Computed values

Crystal & Symmetry & Case & Method & Remark & Result \\
\hline
Sc2Mg2AgAu2Zn & P-4m2 & - & r²SCAN & - & modulus of elasticity in shear 36.8 GPa; Young's modulus 97.5 GPa; lateral contraction ratio ν 0.32; calculated density 8.04 g/cc; bulk modulus 92.0 GPa; universal anisotropy index A^U 1.6 \\
AlGeS & #166 & - & HSE06 & - & calculated min. direct gap 1.08 eV; calculated fundamental gap including spin–orbit effects 0.79 eV \\
F$_{6}$GaTi & #2 & - & r2SCAN+U & - & elastic tensor component C$_{11}$ 64.7 GPa; elastic tensor component C$_{12}$ -20.3 GPa; elastic tensor component C$_{13}$ 25.0 GPa; elastic tensor component C$_{22}$ 69.4 GPa; elastic tensor component C$_{23}$ 34.3 GPa; elastic tensor component C$_{33}$ 112 GPa \\
F$_{2}$Ga$_{7}$O$_{11}$Rh & #12 & - & r2SCAN+rVV10 & - & calculated density 5.99 g/cc; decomposition energy ΔE$_{d}$ (compound minus competing phases) 32 meV/atom; crystal binding energy relative to isolated atoms 4.90 eV atom⁻¹ \\
ilmenite-type LiTaO3 & R-3 & - & r²SCAN & - & minimum tantalum–oxygen bond distance d$_{min}$ 1.91 Å; minimum lithium–oxygen bond distance d$_{min}$ 2.14 Å \\
S$_{4}$Se$_{2}$Sn$_{3}$ & #12 & - & PBEsol+D3(BJ) & - & calculated electronic band gap 0.83 eV \\
Nb2AuSn & I4/mmm & - & r²SCAN & - & DOS(E$_{F}$) 0.30 per eV per atom \\
BrF$_{4}$Li & #82 & - & GGA-PBEsol & - & elastic constant C$_{13}$ 6.60 GPa; elastic constant C$_{33}$ 7.97 GPa; elastic constant C$_{44}$ 3.11 GPa; Poisson's ratio (Voigt–Reuss–Hill average) 0.280 \\
CrFe5Si2 & I4/mmm & - & GGA-PBEsol & doubtful; without LO-TO splitting & highest-frequency Γ mode without LO–TO splitting 422 cm^-1 \\
Ba4TeSeI2 & P2/m & at 300 K & r2SCAN+rVV10 & - & median mean free path of heat carriers 27 nm; median v$_{g}$ of heat-carrying phonons 1.7 km/s; median τ$_{ph}$ (heat carriers) 15 ps \\
CInMnMo & #164 & - & r²SCAN & - & mean imaginary part of the interband dielectric function from 800 to 2500 nm 24 \\
AsGa$_{6}$P$_{5}$ & #157 & - & r²SCAN & - & lattice constant a 6.699 Å; c-axis length 6.373 Å \\
GaGe$_{2}$Pt$_{7}$ & #139 & - & r²SCAN & - & Pt 5d projected DOS at the Fermi level (states/eV per Pt atom) 0.37; Ga 4s projected DOS at the Fermi level (states/eV per Ga atom) 0.053; Ga 4p projected DOS at the Fermi level (states/eV per Ga atom) 0.19; Ge 4s projected DOS at the Fermi level (states/eV per Ge atom) 0.066; Ge 4p projected DOS at the Fermi level (states/eV per Ge atom) 0.26 \\
In(TeO3)F & P21/c & at 300 K & r2SCAN+rVV10 & - & median mean free path of heat carriers 30 nm; median v$_{g}$ of heat-carrying phonons 2.0 km/s; median τ$_{ph}$ (heat carriers) 13 ps \\
FeGeHO$_{4}$ & #6 & - & r2SCAN+U & - & calculated electronic band gap 2.69 eV \\
Ba2ScPaO6 & Fm-3m & - & r²SCAN & - & net magnetization 0.00 Bohr magnetons per atom \\